Calculated properties

## RbKZrCl6 [I-4]
r2SCAN meta-GGA results
volume: 29.3 Å³ per atom

## BaHfN2 [P4/nmm], Ba on Hf's site
r2SCAN with HSE06 band edges results
zero phonon line (hole capture at charge -2): 1.43 eV
relaxation energy (hole capture at charge -2): 0.50 eV
mean phonon energy (hole capture at charge -2): 34 meV
lower bound on the Huang Rhys factor (hole capture at charge -2): 14.8
classical barrier to nonradiative capture (hole capture at charge -2): 0.44 eV
emission peak if radiative (hole capture at charge -2): 0.93 eV

## intermetallic Ta4Al5 [I4/mmm, #139]
r2SCAN meta-GGA results
permittivity at 633 nm (ε1): 2.3
permittivity at 633 nm (ε2): 17

## calcium tin nitride CaSn2N2 [R-3m, #166]
r2SCAN+rVV10 results
formation energy: -0.46 eV per atom

## CdSnAs0.2P1.8 [I-42d, #122], disordered solid solution
r2SCAN+rVV10 results
mixing energy: 1.3 meV/atom
interaction parameter: 0.029 eV per shared site
density: 4.92 g/cm³
volume above Vegard's law: 0.0 %

## benitoite-type BaZrSi3O9, neutral v_Ba center, Ba-rich
r2SCAN meta-GGA results
unrelaxed formation energy: 12.27 eV
change of net moment: 2 μB

## intermetallic LaNb2Co9 [R-3m, #166]
r2SCAN meta-GGA results
net magnetic moment: 1.17 μB per atom

## ordered RbBr0.4Cl0.6 [C2/m, #12]
r2SCAN+rVV10 results
energy above hull: 45 meV/atom
cohesive energy: 3.22 eV/atom
density: 3.07 g/cm³

## intermetallic La2Zn3Ga [Fmmm, #69]
r2SCAN meta-GGA results
mean Bader basin volume (La): 23.9 Å³
mean Bader basin volume (Zn): 22.0 Å³
mean Bader basin volume (Ga): 25.7 Å³

## titanium gallium fluoride TiGa2F8 [C2/m, #12]
HSE06 hybrid DFT results
calculated band gap: 3.41 eV

## keatite (SiO2) [P4_32_12, #96], under +3.6% shear between [001] and [110]
non-SCC DFTB (tight binding) results
energy relative to the unstrained cell: 1.152 meV/atom
shear stress: 0.826 GPa

## chromium fluoride CrF3 [Pm-3m, #221]
r2SCAN+U results
mean electron effective mass: 1.20 electron masses

## LaBi2O4I [P4/mmm]
r2SCAN meta-GGA results
remark: without LO-TO splitting
highest zone-center phonon frequency: 502 cm⁻¹

## strontium iridium oxide SrIrO4 [Pbcm, #57]
r2SCAN meta-GGA results
calculated band gap: 0.00 eV

## BaCdP2O7 [P-1]
r2SCAN meta-GGA results
mean electron effective mass: 0.56 electron masses

## CoNiSb4 [P2/m]
r2SCAN meta-GGA results
states at the Fermi level per eV per atom of its element (Co 3d): 0.29
states at the Fermi level per eV per atom of its element (Ni 3d): 0.15
states at the Fermi level per eV per atom of its element (Sb 5s): 0.023
states at the Fermi level per eV per atom of its element (Sb 5p): 0.24

## bcc Nb (100)/tetragonal CdZnTe2 (100) [zincblende (110)] interface, coincidence cell 3
r2SCAN+rVV10 results
remark: this method failed a lab check: work of separation
work of separation: 2.15 J/m²

## barium silver aluminum fluoride BaAgAlF6 [P312, #149]
r2SCAN meta-GGA results
energy above hull: 62 meV/atom
cohesive energy: 4.89 eV/atom
density: 4.39 g/cm³

## C4H5LiO2 [C2/c], electrons
HSE06 + SOC results
remark: The electrons are so heavy that they may hop rather than move in bands, which the calculation assumes
Seebeck coefficient at 300 K (doping 1e+18 per cm³): -749 μV/K
Seebeck coefficient at 300 K (doping 1e+19 per cm³): -551 μV/K
Seebeck coefficient at 300 K (doping 1e+20 per cm³): -352 μV/K
Seebeck coefficient at 300 K (doping 1e+21 per cm³): -154 μV/K

## Nb2SnC MAX phase
r2SCAN meta-GGA results
rms displacement at 298 K (Nb, c): 0.060 Å
rms displacement at 298 K (Nb, perpendicular to c): 0.061 Å
rms displacement at 298 K (Sn, c): 0.060 Å
rms displacement at 298 K (Sn, perpendicular to c): 0.080 Å
rms displacement at 298 K (C, c): 0.074 Å
rms displacement at 298 K (C, perpendicular to c): 0.069 Å

## In4AsP3 [Amm2]
HSE06 hybrid DFT results
electronic permittivity: 9.71
lowest optical vibration at Γ: 51 cm⁻¹
highest vibration at Γ, with the longitudinal shift: 338 cm⁻¹

## nickel iron telluride Ni2FeTe3 [P2_1/m, #11]
r2SCAN+rVV10 results
states at Fermi level with spin-orbit coupling: 0.56 per eV per atom

## Si (110) covered by MoP
r2SCAN meta-GGA results
interface energy: 1.41 J/m²

## L12 Pd3Pb
r2SCAN meta-GGA results
electrons per atom (filled shells, Pd 4d): 9.4
band centre from the Fermi level (filled shells, Pd 4d): -2.38 eV
electrons per atom (filled shells, Pb 6s): 1.6
band centre from the Fermi level (filled shells, Pb 6s): -8.52 eV
electrons per atom (filled shells, Pb 6p): 2.3
band centre from the Fermi level (filled shells, Pb 6p): -3.86 eV